{"formula": "Zn3BeTe4", "sg": "I-42m", "case": "Zn vacancy, site 2a at 0 0 0", "xc": "r2SCAN+rVV10 with HSE06 band edges", "acceptor level (0/1-) above Ev [eV]": 0.18, "acceptor level (0/1-) below Ec [eV]": 2.60, "double acceptor level (1-/2-) above Ev [eV]": 0.51, "double acceptor level (1-/2-) below Ec [eV]": 2.27}
{"formula": "zircon-type ZrSiO4", "case": "(110)-plane biaxial strain: +4.5%", "xc": "r2SCAN+D3(BJ)", "lowest Γ-point phonon frequency excluding acoustic modes (imaginary reported as negative) [cm^-1]": 157.3, "average ε∞": 3.966, "orientationally averaged refractive index in the long-wavelength limit": 1.992, "experiment": "unstrained ZrSiO4 (zircon, I41/amd): electronic permittivity 3.84 (at optical frequencies, approximate), refractive index 1.92 (visible light)"}
{"formula": "orthorhombic LuB3", "sg": "Cmmm", "xc": "r2SCAN meta-GGA", "computed band-gap energy [eV]": 0.00}
{"formula": "hexagonal Zr3FeAl3Ge2", "sg": "P-62m", "xc": "r2SCAN+SOC", "Zr orbital magnetic moment (spin quantization axis along [210]) [Bohr magnetons]": 0.000}
{"formula": "Cs4CuSb2Br12", "sg": "C2/m", "xc": "r2SCAN+U+rVV10", "net magnetic moment μ [Bohr magnetons per atom]": 0.00}
{"formula": "monoclinic La2MgPtO6", "sg": "P2_1/c", "case": "Ca substituting for La", "xc": "r2SCAN with HSE06 band edges", "remark": "further charges may be stable", "emission FWHM at 300 K for electron capture in charge state 0 [eV]": 0.52}
{"formula": "Bi3In4S10", "sg": "P-1", "xc": "r2SCAN meta-GGA", "Psp [μC cm⁻²]": 0.0}
{"formula": "monoclinic InTi5S8", "sg": "C2/m", "xc": "r2SCAN meta-GGA", "largest spin magnetic moment in an atom-centered sphere [Bohr magnetons]": 0.56}
{"formula": "cubic LiZrRhSn", "sg": "F-43m", "xc": "DFT-LDA", "remark": "without LO-TO splitting", "highest optical phonon frequency at Γ [cm^-1]": 395}
{"formula": "cubic ordered Ba0.25Sr0.75Au", "sg": "Im-3m", "xc": "r2SCAN meta-GGA", "intraband plasma frequency [eV]": 5.20, "RMS Fermi velocity [×10⁵ m/s]": 6.57, "electrical resistivity times electron MFP [×10⁻¹⁶ Ω m²]": 12.4}
{"formula": "tetragonal Hf5Co2Au", "sg": "I4/mcm", "xc": "r2SCAN meta-GGA", "hafnium 5d density of states at the Fermi energy per eV per hafnium atom": 0.80, "cobalt 3d density of states at the Fermi energy per eV per cobalt atom": 0.73, "gold 5d density of states at the Fermi energy per eV per gold atom": 0.074}
{"formula": "triclinic C16H12O10", "sg": "P-1", "xc": "r2SCAN+SOC", "VB spin splitting [meV]": 0.00, "valence-band spin-splitting coefficient α [eV Å]": 0.00, "spin splitting of the conduction band [meV]": 0.00, "conduction-band spin-splitting coefficient α [eV Å]": 0.00}
{"formula": "amorphous SiO2", "case": "Pb on Si's site, mean over sites", "xc": "r2SCAN meta-GGA", "remark": "the same calculation in HSE06 failed its lab check; a learned potential made the glass", "donor level (1+/0) above Ev [eV]": -0.32, "acceptor level (0/1-) above Ev [eV]": 3.14, "double acceptor level (1-/2-) above Ev [eV]": 4.00}
{"formula": "monoclinic C14H21NO", "sg": "P2_1", "xc": "r2SCAN+rVV10", "K/G": 2.24, "longitudinal sound velocity [km/s]": 3.87, "transverse wave speed cT [km/s]": 2.05, "Debye velocity [km/s]": 2.29, "ΘD [K]": 344, "minimum lattice thermal conductivity [W/m-K]": 1.1}
{"formula": "monoclinic RbPbPSe4", "sg": "P2_1/m", "xc": "r2SCAN+rVV10", "distance to the convex hull [meV/atom]": 0.0, "cohesive energy per atom [eV atom⁻¹]": 3.29, "theoretical density [g/cm3]": 5.10, "formation energy per atom including spin-orbit coupling [eV atom⁻¹]": -0.641}
{"formula": "β-Ti3Au", "sg": "Pm-3n", "xc": "r2SCAN meta-GGA", "3d-projected electron count per Ti site in the occupied bands": 3.0, "Ti 3d-band center vs. EF (occupied states) [eV]": -1.15, "5d-projected electron count per Au site in the occupied bands": 9.4, "Au 5d-band center vs. EF (occupied states) [eV]": -5.57}
{"formula": "tetragonal Mg2NF", "sg": "I4_1/amd", "case": "N self-interstitial", "xc": "r2SCAN with HSE06 band edges", "full width at half maximum of the emission band at 300 K for hole capture at charge 0 [eV]": 0.74}
{"formula": "cubic Zr6PdGa", "sg": "Pm-3", "xc": "r2SCAN meta-GGA", "average volume per atom [Å3/atom]": 20.5}
{"formula": "monoclinic Y4C7", "sg": "P2_1/c", "xc": "HSE06 hybrid DFT", "computed band-gap energy [eV]": 1.18}
{"formula": "SrCaBi3", "sg": "Pnna", "xc": "r2SCAN+rVV10", "ρλ figure of merit along the worst transport axis [×10⁻¹⁶ Ω m²]": 87.9}
{"formula": "α-Si3N4", "sg": "P31c", "xc": "r2SCAN shifted to the HSE06 gap", "n⊥c (λ = 589 nm)": 1.99, "real part of the refractive index for E ∥ c at 589 nm": 1.98, "experiment": "refractive index 2.05 (α, at 589 nm, in the basal plane), refractive index 2.02 (α, single crystal, at 589 nm, along c, immersion)"}
{"formula": "orthorhombic PuIn2", "sg": "Cmmm", "case": "(100)-plane biaxial strain: +2.25%", "xc": "TASK", "remark": "not the ground state", "net magnetic moment μ [Bohr magnetons per atom]": 0.00}
{"formula": "monoclinic LuWO4", "sg": "P2/c", "xc": "r2SCAN+U", "electric field gradient (EFG) Vzz at lutetium nuclei [×10²¹ V/m²]": -10.3, "lutetium electric field gradient (EFG) asymmetry parameter": 0.46, "magnitude of CQ(Lu) [MHz]": 869, "highest Lu NQR frequency [MHz]": 182, "electric field gradient (EFG) Vzz at tungsten nuclei [×10²¹ V/m²]": -12.6, "tungsten electric field gradient (EFG) asymmetry parameter": 0.38}
{"formula": "CsPrS2", "sg": "R-3m", "case": "Cs on Pr's site, in the growth that favours it most", "xc": "r2SCAN+rVV10 with HSE06 band edges", "remark": "further charges may be stable", "defect formation energy E^f for a mid-gap Fermi level [eV]": 1.73}
{"formula": "triclinic Cs4MnAs2S8", "sg": "P-1", "xc": "r2SCAN+rVV10", "stiffness coefficient c24 [GPa]": -0.7, "stiffness coefficient c25 [GPa]": 2.3, "stiffness coefficient c26 [GPa]": -2.3, "stiffness coefficient c34 [GPa]": 0.4, "stiffness coefficient c35 [GPa]": 3.8, "stiffness coefficient c36 [GPa]": -0.8}
{"formula": "beta-CsBiS2", "xc": "HSE06 hybrid DFT", "ε_inf": 5.24, "index of refraction": 2.29, "birefringence magnitude": 0.390, "below-bandgap Fresnel reflectance": 0.154, "electronic part of the polarisability (αel) [Å³ per formula unit]": 18.6}
{"formula": "tetragonal Fe5Ge7", "sg": "I4mm", "xc": "MS-PBEl", "net magnetic moment μ [Bohr magnetons per atom]": 0.54}
{"formula": "monoclinic Ba2Y(BO3)2Cl", "sg": "P2_1/m", "xc": "r2SCAN meta-GGA", "bulk modulus [GPa]": 70.8}
{"formula": "TiWP2", "sg": "P-3m1", "case": "neutral Ti vacancy, 36-atom cell, from the pure elements", "xc": "PET-MAD-S 1.6 (machine-learned potential)", "E_f [eV]": 3.09}
{"formula": "monoclinic TcO3F", "sg": "P2_1/c", "case": "conduction electrons", "xc": "r2SCAN+SOC", "maximum power factor divided by relaxation time at 300 K [×10¹⁰ W/(m K² s)]": 9.0, "maximum power factor divided by relaxation time at 600 K [×10¹⁰ W/(m K² s)]": 14, "maximum power factor divided by relaxation time at 900 K [×10¹⁰ W/(m K² s)]": 15}
{"formula": "rhombohedral Cu3Ag3Sn4Si6P12", "sg": "R3m", "xc": "r2SCAN meta-GGA", "computed band-gap energy [eV]": 0.38}
{"formula": "non-crystalline Y2O3-ZrO2-HfO2-Ta2O5 (molar ratio 50.4:29.5:15.5:4.7)", "xc": "r2SCAN+rVV10", "remark": "a learned potential made the glass", "density (d) [g/cm3]": 5.895, "Young modulus [GPa]": 113.899, "average cation coordination number": 6.238, "mean bond length [Å]": 2.226, "E_form [eV atom⁻¹]": -3.757}